Simulation summary

Calculations on P-31m Ta2N(10-10) on P21/m ZrSe3(001) with r2SCAN+rVV10 (remark: this method failed a lab check: work of separation) yield a work of separation of 2.11 J/m².